Q: What does r2SCAN meta-GGA give for AlPO4-11 (space group Ima2)?
A: The mean Bader basin volume (Al) is 3.5 Å³, the mean Bader basin volume (P) is 2.6 Å³ and the mean Bader basin volume (O) is 18.7 Å³.

Task: estimate the r2SCAN meta-GGA result for a (110)-oriented NiZnSi surface (space group F-43m) (nonmagnetic calculation).
Answer: surface energy 1.48 J/m2

Task: estimate the HSE06 hybrid DFT result for the Cd vacancy in Cs2CdSn3Se8 (space group P212121) (remark: further charges may be stable).
Answer: transition level above valence band (+2/0) 0.51 eV, transition level below conduction band (+2/0) 1.51 eV, transition level above valence band (0/-2) 1.73 eV and transition level below conduction band (0/-2) 0.29 eV

Task: estimate the r2SCAN meta-GGA result for La3Co4Al4 (space group I-43m).
Answer: quadrupole coupling size (Co) 17.4 MHz, highest NQR line (Co) 3.73 MHz, field gradient Vzz (Al) -3.23 ×10²¹ V/m², field gradient's asymmetry (Al) 0.05, quadrupole coupling size (Al) 11.5 MHz and highest NQR line (Al) 3.43 MHz

Q: What does r2SCAN meta-GGA give for Ti2PtC (space group R-3m)?
A: The calculated band gap is 0.00 eV.

Task: estimate the LAK result for MoCoSi (space group Pnma) (remark: doubtful: it includes the strain energy of another functional's geometry).
Answer: energy of formation -0.28 eV/atom

Q: What does r2SCAN with spin–orbit coupling give for Ni7Pt5 (space group Pmmm)?
A: The spin magnetisation is 0.61 T.

Q: What does r2SCAN meta-GGA give for a (001)-oriented BiZr8Te15 surface (space group Cm) (slab: large)?
A: The adsorption energy of H by r2SCAN is 0.09 eV, the adsorption energy of N by r2SCAN is -1.46 eV and the adsorption energy of H less that of N by r2SCAN is 1.55 eV.